{"compound": "hexagonal Pt2Ge (10-10) on top of orthorhombic Cr3C (001)", "method": "r2SCAN+rVV10", "work of separation W_sep [J m⁻²]": 4.77, "shortest nearest-neighbor distance across the interface [Å]": 2.47, "contact potential difference [eV]": 0.769}
{"compound": "orthorhombic PtSi (011) on top of orthorhombic GeS (100)", "method": "r2SCAN+rVV10", "remark": "this method failed a lab check: work of separation", "work of separation W_sep [J m⁻²]": 0.79}
{"compound": "cubic GaSb (111)B on top of rhombohedral Bi4Te3 (10-14), fit 2", "method": "r2SCAN+rVV10", "work of separation W_sep [J m⁻²]": 0.790, "shortest nearest-neighbor distance across the interface [Å]": 2.64, "interface dipole potential [eV]": 0.262}
{"compound": "cubic ZrIr3 (100) on top of hexagonal InN (10-10)", "method": "r2SCAN+rVV10", "remark": "this method failed a lab check: work of separation", "work of separation W_sep [J m⁻²]": 2.98}
{"compound": "tetragonal Bi2O2Se (112) on top of hexagonal MoSe2 (0001)", "method": "r2SCAN+rVV10", "work of separation W_sep [J m⁻²]": 0.381, "shortest nearest-neighbor distance across the interface [Å]": 3.35, "interface dipole potential [eV]": -0.0720}
{"compound": "hexagonal InN (11-20) on top of hexagonal MoS2 (0001)", "method": "r2SCAN+rVV10", "work of separation W_sep [J m⁻²]": 0.47, "shortest nearest-neighbor distance across the interface [Å]": 2.87, "interface dipole potential [eV]": 0.28}
{"compound": "P-62m CaP(10-10) on Pnnm OsP2(001)", "method": "r2SCAN+rVV10", "work of separation W_sep [J m⁻²]": 2.15, "shortest nearest-neighbor distance across the interface [Å]": 2.25, "interface dipole potential [eV]": -2.25}
{"compound": "Pm-3m PaIr3(110) on Pm-3m FeCo(110)", "method": "r2SCAN+rVV10", "work of separation W_sep [J m⁻²]": 5.23, "shortest nearest-neighbor distance across the interface [Å]": 2.48, "contact potential difference [eV]": -0.49}
{"compound": "cubic NbIr3 (100) on top of cubic PrMg2 (100)", "method": "r2SCAN+rVV10", "work of separation W_sep [J m⁻²]": 4.06, "shortest nearest-neighbor distance across the interface [Å]": 2.57, "contact potential difference [eV]": 1.77}
{"compound": "cubic Ge (110) on top of trigonal Si3N4 (10-10)", "method": "r2SCAN+rVV10", "work of separation W_sep [J m⁻²]": 2.20, "shortest nearest-neighbor distance across the interface [Å]": 1.86, "interface dipole potential [eV]": 0.0773}
{"compound": "C2/c Ta6S(001) on P42/mnm MgF2(101)", "method": "r2SCAN+rVV10", "remark": "this method failed a lab check: work of separation", "work of separation W_sep [J m⁻²]": 0.92}
{"compound": "F-43m AlSb(111)B on P63/mmc MoS2(0001)", "method": "r2SCAN+rVV10", "work of separation W_sep [J m⁻²]": 0.44, "shortest nearest-neighbor distance across the interface [Å]": 2.37, "interface dipole potential [eV]": -0.03}
{"compound": "Fm-3m HfC(100) on Pm-3n Nb3Au(100)", "method": "r2SCAN+rVV10", "work of separation W_sep [J m⁻²]": 2.98, "shortest nearest-neighbor distance across the interface [Å]": 2.06, "contact potential difference [eV]": 0.127}
{"compound": "P-3m1 La2O3(01-11) on P-1 HfZrO4(001) [baddeleyite (001)]", "method": "r2SCAN+rVV10", "work of separation W_sep [J m⁻²]": 2.05, "shortest nearest-neighbor distance across the interface [Å]": 2.01, "interface dipole potential [eV]": -1.54}
{"compound": "tetragonal V5Si3 (100) on top of tetragonal ZrAl3 (001)", "method": "r2SCAN+rVV10", "work of separation W_sep [J m⁻²]": 3.48, "shortest nearest-neighbor distance across the interface [Å]": 2.51, "contact potential difference [eV]": -0.37}
{"compound": "cubic YSb (100) on top of orthorhombic PtSi (011)", "method": "r2SCAN+rVV10", "work of separation W_sep [J m⁻²]": 1.39, "shortest nearest-neighbor distance across the interface [Å]": 2.53, "contact potential difference [eV]": -0.948}
{"compound": "P6/mmm LaZn5(10-10) on I-42m Cu2CdSnS4(001)", "method": "r2SCAN+rVV10", "remark": "this method failed a lab check: work of separation", "work of separation W_sep [J m⁻²]": 1.89}
{"compound": "rhombohedral Ti5Al2C3 (0001) on top of tetragonal MgGeAs2 (100)", "method": "r2SCAN+rVV10", "remark": "this method failed a lab check: work of separation", "work of separation W_sep [J m⁻²]": 3.53}
{"compound": "cubic SrF2 (111) on top of cubic Ge (111)", "method": "r2SCAN+rVV10", "work of separation W_sep [J m⁻²]": 0.361, "shortest nearest-neighbor distance across the interface [Å]": 3.35, "interface dipole potential [eV]": -0.0656}
{"compound": "tetragonal ZnGa2S4 (100) on top of monoclinic ZrS3 (001)", "method": "r2SCAN+rVV10", "work of separation W_sep [J m⁻²]": 0.15, "shortest nearest-neighbor distance across the interface [Å]": 3.42, "interface dipole potential [eV]": -0.01}
{"compound": "hexagonal Ti (0001) on top of W (100) (Pm-3n)", "method": "r2SCAN+rVV10", "work of separation W_sep [J m⁻²]": 5.42, "shortest nearest-neighbor distance across the interface [Å]": 2.40, "contact potential difference [eV]": 0.21}
{"compound": "R-3m LiCoO2(10-14) on Fm-3m HoN(100), fit 2", "method": "r2SCAN+rVV10", "work of separation W_sep [J m⁻²]": 1.29, "shortest nearest-neighbor distance across the interface [Å]": 2.10, "interface dipole potential [eV]": 0.287}
{"compound": "cubic SiGe (110) on top of cubic Ge (110), fit 2", "method": "r2SCAN+rVV10", "ideal work of separation [J m⁻²]": 2.28, "distance between the closest film and substrate atoms [Å]": 2.42, "interface dipole energy [eV]": 0.24}
{"compound": "Pm-3m RuAl(110) on P21 Te2O5(001)", "method": "r2SCAN+rVV10", "remark": "this method failed a lab check: work of separation", "work of separation W_sep [J m⁻²]": 1.90}